crystal  symmetry  lab value  functional  remark  result
MnTlBr2Cl  P4/mmm  -  r2SCAN+U+rVV10  -  E_hull 41 meV per atom; density 5.44 g/cc; energy of formation including the spin-orbit interaction -1.184 eV atom⁻¹
Li2CaCeF8 (lithium calcium cerium fluoride)  I-4  -  DFT (r2SCAN)  -  E_hull 0.0 meV per atom; cohesive energy per atom 5.16 eV atom⁻¹; density 3.90 g/cc
Cs2AuTaSe4 (cesium gold tantalum selenide)  Fddd  -  r2SCAN+rVV10  -  E_hull 8 meV per atom; cohesive energy per atom 4.14 eV atom⁻¹; density 5.91 g/cc; energy of formation including the spin-orbit interaction -1.072 eV atom⁻¹
CoGeTe3  R-3  -  r2SCAN+rVV10  -  E_hull 39 meV per atom; cohesive energy per atom 3.42 eV atom⁻¹; density 6.65 g/cc; energy of formation including the spin-orbit interaction -0.099 eV atom⁻¹
Y2O2Se  P-3m1  -  DFT (r2SCAN)  -  E_hull 0.0 meV per atom; cohesive energy per atom 6.71 eV atom⁻¹; density 5.54 g/cc
Li2BeBr4 (lithium beryllium bromide)  I-42m  -  r2SCAN+rVV10  -  E_hull 33 meV per atom; cohesive energy per atom 3.32 eV atom⁻¹; density 3.16 g/cc
RbUI6 (rubidium uranium iodide)  C2/m  -  r2SCAN+rVV10  -  E_hull 14 meV per atom; cohesive energy per atom 3.06 eV atom⁻¹; density 4.88 g/cc; energy of formation including the spin-orbit interaction -1.128 eV atom⁻¹
FeMoO4  P2/c  FeMoO4 (β (MnMoO4 type, monoclinic), C2/m): density 4.368 g/cm³ (X-ray density)  r2SCAN+U  -  E_hull 10 meV per atom; density 5.36 g/cc
C14H14Cl2N4O4  P21/c  -  r2SCAN+rVV10  -  E_hull 252 meV per atom; cohesive energy per atom 4.87 eV atom⁻¹; density 1.64 g/cc
intermetallic Tb8CoGa3  P63mc  -  DFT (r2SCAN)  4f levels left out  E_hull 0.0 meV per atom; density 8.50 g/cc; total mag. moment w/o 4f contribution 0.00 μB per formula unit
Na2BaMnP2O8  P-3m1  -  r2SCAN+U  -  E_hull 2 meV per atom; density 3.97 g/cc
Ca2SnSe4 (calcium tin selenide)  Pbam  -  r2SCAN+rVV10  -  E_hull 49 meV per atom; cohesive energy per atom 4.15 eV atom⁻¹; density 4.72 g/cc; energy of formation including the spin-orbit interaction -1.473 eV atom⁻¹